Formula; Symmetry; System; experimental value; Functional; Remark; Result
MoCrGaO₆; P4₂nm; -; -; r2SCAN+U; without LO-TO splitting; ω_max(Γ) 824 cm^-1
InZnFe₆N₂; R3̄m; -; -; r2SCAN meta-GGA; -; "free-carrier plasma frequency 2.20 eV; rms electron group velocity at EF 1.74 ×10⁵ m/s; ρ·λ 19.2 ×10⁻¹⁶ Ω m²; lowest plasma frequency ωp 1.83 eV; largest principal value of ωp 2.36 eV; electrical resistivity times electron mean free path (ρ·λ) for transport along the best axis 17.6 ×10⁻¹⁶ Ω m²"
Ni₂ZrSi₂; I4/mmm; strained +4.5% in shear between [100] and [001]; -; r2SCAN+rVV10; -; "mean density of states in a window of roughly ±0.2 eV centred on EF 0.545 states/eV per atom; energy difference ΔE with respect to the unstrained lattice 9.159 meV per atom; τ 4.837 GPa"
WBr2Cl2; C2/m; -; -; r2SCAN+U+rVV10; -; "principal EFG component Vzz at the Cl site 10.3 ×10²¹ V/m²; chlorine electric field gradient (EFG) asymmetry parameter 0.99; Cl quadrupolar coupling magnitude 20.3 MHz; highest ν_NQR(Cl) 11.7 MHz"
Zr2Sn; Cmmm; -; -; r2SCAN meta-GGA; without LO-TO splitting; ω_max(Γ) 214 cm^-1
face-centered cubic Au (110)/orthorhombic SrHfO₃ (001) junction, fit 2; -; -; -; r2SCAN+rVV10; -; "shortest interatomic distance across the interface 2.14 Å; interface dipole barrier 0.727 eV"
cubic SrS (100)/tetragonal CdZnTe₂ (100) [zincblende (110)] junction; -; -; -; r2SCAN+rVV10; -; "interface separation energy 0.463 J m-2; shortest interatomic distance across the interface 2.59 Å; interface dipole barrier -1.24 eV"
GeSb₂Se₄; R3m; -; -; HSE06 + spin-orbit coupling; -; "Seebeck coefficient at zero doping and 300 K with 1/τ(E) ∝ DOS(E) -40 μV K⁻¹; Seebeck coefficient at zero doping and 600 K with 1/τ(E) ∝ DOS(E) -35 μV K⁻¹; Seebeck coefficient at zero doping and 900 K with 1/τ(E) ∝ DOS(E) -27 μV K⁻¹"
Mo₈Co₃N₁₂; P3̄1m; -; -; r2SCAN meta-GGA; -; bulk modulus B 300 GPa
baddeleyite TiO₂; -; -; TiO2 (anatase, I41/amd): smallest direct gap 3.5 eV; DFT-LDA; -; computed Eg (direct) 2.248 eV
ScY₂N₃; P3̄m1; -; -; r2SCAN meta-GGA; -; "Sc–N nearest-neighbor distance 2.33 Å; Y–N nearest-neighbor distance 2.41 Å"
LiIrSn4; I4/mcm; holes; -; r2SCAN + spin-orbit coupling; The undoped crystal's own electrons and holes change the coefficient by 10 μV/K or more up to 10²¹ per cm³ at 300 K, up to 10²¹ at 600 K and up to 10²¹ at 900 K, and the second set's often at heavier doping and lower temperature too. Those values, of which some even have their sign reversed, hang on the overlap, and on giving electrons and holes the same relaxation time. HSE06 gives these bands no gap; "Seebeck coefficient S at T = 600 K and doping concentration 1e+18 cm⁻³ -18 μV K⁻¹; Seebeck coefficient S at T = 600 K and doping concentration 1e+19 cm⁻³ -18 μV K⁻¹; Seebeck coefficient S at T = 600 K and doping concentration 1e+20 cm⁻³ -13 μV K⁻¹; Seebeck coefficient S at T = 600 K and doping concentration 1e+21 cm⁻³ 27 μV K⁻¹"
GaPd₅Y; P4/mmm; -; -; r2SCAN meta-GGA; -; "shear modulus of elasticity 48.6 GPa; elastic modulus 131 GPa; Poisson's ratio 0.34; ρ_calc 9.73 g/cc; bulk modulus 140 GPa; universal anisotropy factor AU 0.28"
Ru₂SrAs₂; I4/mmm; -; -; HSE06 hybrid DFT; -; frequency of the lowest Γ-point optical mode (negative values denote imaginary frequencies) 97.74 cm^-1
NbAu₂ in contact with AlGaSb₂ (110); -; -; -; r2SCAN with HSE06 band edges; this method failed its lab check; "electron Schottky barrier 0.53 eV; hole Schottky barrier 0.32 eV"
Mo₄MgCa₃O₁₆; C2; -; -; rSCAN; -; computed energy gap 3.07 eV
Cu2InAlSe4; I-4; -; -; r2SCAN meta-GGA; -; elastic modulus c16 -0.5 GPa
AlGaN₂; Pmc2₁; -; -; r2SCAN meta-GGA; -; formation energy -1.14 eV/atom
V₂Ca₂O₇; C2/m; electron carriers; -; HSE06 + spin-orbit coupling; -; "maximum S²σ/τ at 300 K 12 ×10¹⁰ W/(m K² s); maximum S²σ/τ at 600 K 19 ×10¹⁰ W/(m K² s); maximum S²σ/τ at 900 K 19 ×10¹⁰ W/(m K² s)"
TiNbC2; P4/mmm; (100) surface, ending in half a plane of NbC over TiC; -; r2SCAN meta-GGA; -; azimuthally averaged tensile surface stress 0.8 N/m
kesterite ZnCu₂GeS₄; -; -; -; r2SCAN meta-GGA; -; crystal cohesive energy 3.69 eV/atom
BaSiO3; C2/c; at 600 K; -; r2SCAN meta-GGA; -; "frequency at 50% cumulative lattice thermal conductivity 42 cm^-1; frequency at 90% cumulative lattice thermal conductivity 118 cm^-1"
SnZr₆O₂F₂₂; P6₃mc; -; -; r2SCAN shifted to the HSE06 gap; -; "no(589 nm) 1.77; real part of the refractive index for E ∥ c at 589 nm 1.71"
Mg2HgZnS4; I-42m; -; -; r2SCAN meta-GGA; -; "energy above hull (E_hull) 29 meV per atom; atomisation energy per atom 3.26 eV/atom; ρ_calc 4.07 g/cc; heat of formation with spin-orbit effects included -1.119 eV/atom"
CaTi4(PO4)6; R-3; holes; -; HSE06 + spin-orbit coupling; The holes are so heavy that they may hop rather than move in bands, which the calculation assumes; "Seebeck coefficient S at T = 300 K and doping concentration 1e+18 cm⁻³ 795 μV K⁻¹; Seebeck coefficient S at T = 300 K and doping concentration 1e+19 cm⁻³ 596 μV K⁻¹; Seebeck coefficient S at T = 300 K and doping concentration 1e+20 cm⁻³ 397 μV K⁻¹; Seebeck coefficient S at T = 300 K and doping concentration 1e+21 cm⁻³ 194 μV K⁻¹"
Ti2Ag3; C2/m; -; -; DFT (PBEsol); -; bulk modulus B 124 GPa
GeTe₃; Pmm2; -; -; r2SCAN+rVV10; -; "absorption cross section per unit volume of a small sphere in water from 400 to 700 nm 11 μm²/μm³; absorption cross section per unit volume of a small sphere in water from 700 to 1350 nm 4.4 μm²/μm³"
Ta4Rh5; I4/mmm; (100) surface, ending in Ta2Rh over 2 Rh; -; r2SCAN meta-GGA; -; work function Φ 3.75 eV
Ti2Co3Pt3; Pmmm; -; -; r2SCAN meta-GGA; -; bulk modulus B 215 GPa
α-Ga₄GeO₈; -; -; -; r2SCAN meta-GGA; -; "vib. free energy (50 K) 75 meV per atom; vib. free energy (100 K) 74 meV per atom; vib. free energy (200 K) 67 meV per atom; vib. free energy (298 K) 54 meV per atom; vib. free energy (600 K) -22 meV per atom; vib. free energy (1000 K) -177 meV per atom"
C₁₀H₁₅ClN₄O₂S; P1̄; -; -; r2SCAN+rVV10 shifted to the HSE06 gap; -; "long-wavelength refractive index 1.87; high-frequency dielectric constant ε∞ 3.51; refractive index n (λ = 589 nm) 2.00; long-wavelength birefringence 0.527; double refraction for 589 nm light 0.701; Abbe no. 6.6"
Ag₂GeO₃; Cmc2₁; -; -; r2SCAN meta-GGA; -; "Ge–O nearest-neighbor distance 1.73 Å; Ag–O nearest-neighbor distance 2.28 Å"